Computed values

Within r2SCAN+rVV10, Cs2Au2SeS (space group Amm2) is found to have an energy above hull of 1 meV/atom, a cohesive energy of 3.37 eV/atom, a density of 6.35 g/cm³ and a formation energy with spin-orbit coupling of -0.859 eV/atom.

Sb-121 Mossbauer data on triclinic PbSbF₇ (space group P-1) was studied in r2SCAN+rVV10, where its isomer shift against InSb (Sb) equals 10.00 mm/s, its quadrupole coupling (Sb) equals -0.89 mm/s, its field gradient Vzz (Sb) equals 2.02 ×10²¹ V/m² and its field gradient's asymmetry (Sb) equals 0.16.

Within r2SCAN+rVV10, Pmc21 InGaN2(110) [wurtzite (10-10)] on I4/mmm KrF2(112) is found to have a work of separation of 1.57 J/m², a shortest distance across of 1.86 Å and an interface dipole of -2.48 eV.

monoclinic PuBi₂PmO₈ (space group C2/m) was studied in r2SCAN, where its hole mass (at 18° from [10−1]) equals 0.92 m_e, its hole mass (at 14° from [101]) equals 1.6 m_e and its hole mass (along b) equals 4.7 m_e.

Holes in monoclinic AgGe₂As₃ (space group Cc) was studied in HSE06 + SOC, where its Seebeck coefficient at 900 K (doping 1e+18 per cm³) equals -3 μV/K, its Seebeck coefficient at 900 K (doping 1e+19 per cm³) equals 8 μV/K, its Seebeck coefficient at 900 K (doping 1e+20 per cm³) equals 77 μV/K and its Seebeck coefficient at 900 K (doping 1e+21 per cm³) equals 54 μV/K.

An O-for-As substitution (site 2 of 3) in rhombohedral In₆PAs₅ (space group R3) (1 out of 20) was studied in r2SCAN+D3(BJ) (remark: doubtful), where its substitution energy equals -0.65 eV.

Within PET-OMAD-S+D3(BJ) (machine-learned potential), rhombohedral Bi₃SbSe₆ (space group R3m) is found to have an elastic constant C44 of 39.88 GPa and a Poisson's ratio (Hill average) of 0.287.

Within r2SCAN, the (101) surface of LaCrOS2 (space group Pnma) (remark: may be polar) is found to have a surface energy of 1.32 J/m2.

Within r2SCAN, Na₂SO₄-V is found to have an electron density of states mass of 0.53 m_e, an effective density of conduction states at 300 K of 9.7e+18 per cm³, a distance to the next conduction band of 2.81 eV, a hole mass of 6.6 m_e, a hole density of states mass of 13 m_e and an effective density of valence states at 300 K of 1.1e+21 per cm³.

Within r2SCAN, Cu3Au-type Ir₃Zr is found to have a net moment of 0.00 μB/atom.

Within PBEsol, trigonal Fe₈Nb₃Zr (space group P3m1) is found to have a bulk modulus of 193 GPa.

tetragonal Ni₅AsTe₂ (space group I4/mmm) was studied in r2SCAN+rVV10, where its elastic constant (C11) equals 118 GPa, its elastic constant (C12) equals -20.2 GPa, its elastic constant (C13) equals 33.6 GPa, its elastic constant (C33) equals 62.1 GPa, its elastic constant (C44) equals 33.1 GPa and its elastic constant (C66) equals 11.5 GPa.

Within HSE06, orthorhombic CuYSrTe₂Se (space group Cmcm) is found to have a calculated least direct gap of 1.69 eV, a calculated band gap with spin-orbit coupling of 1.10 eV and a calculated least direct gap with spin-orbit coupling of 1.57 eV.

orthorhombic Bi₂ZnSr₂ (space group Ibam) was studied in r2SCAN+rVV10, where its sunlight absorbed by an opaque piece equals 59 %, its daylight through a 10 nm film equals 28 %, its width of hyperbolic range equals 0.00 eV and its mean interband ε2 from 800 to 2500 nm equals 2.0.

tetragonal CuZrSi (space group P4/nmm) was studied in r2SCAN, where its states at the Fermi level equals 0.36 per eV per atom.

rhombohedral K₃TeO₃F₃ (space group R3) (-3% (0001) biaxial strain) was studied in HSE06+BSE, where its binding energy of the lowest direct exciton equals 2.587 eV and its energy of the lowest bright exciton equals 3.184 eV.

hexagonal MoS₂ (space group P6₃/mmc) was studied in HSE06, where its calculated least direct gap equals 2.17 eV and its calculated band gap with spin-orbit coupling equals 1.75 eV.

monoclinic PdAgCsO₂ (space group C2/m) was studied in PBEsol, where its lowest optical phonon at the zone centre (negative if imaginary) equals -25.44 cm⁻¹.

orthorhombic RhSbSe (space group Pbca) was studied in r2SCAN, where its shear modulus equals 69 GPa and its Young's modulus equals 175 GPa.

Within r2SCAN with HSE06's shift, a-S-Ge (48 at.% Ge, balance S) (remark: a learned potential made the glass) is found to have a refractive index at 1550 nm of 3.034.

Within r2SCAN, tetragonal Ga₃Ru₄B₂ (space group P4/mmm) is found to have a mean Bader charge (Ru) of -0.37 e, a mean Bader charge (Ga) of 0.62 e and a mean Bader charge (B) of -0.18 e.

Within r2SCAN, tetragonal Cu₂BaS₂ is found to have a density of 5.71 g/cm³, an energy above competing phases of 19 meV/atom and a cohesive energy of 4.26 eV/atom.

tetragonal Ru₂TaYb (space group P4/mmm) was studied in r2SCAN, where its quadrupole coupling size (Ru) equals 24.0 MHz and its highest NQR line (Ru) equals 7.21 MHz.

a TiC contact to Si (100) was studied in r2SCAN, where its interface energy equals 1.01 J/m².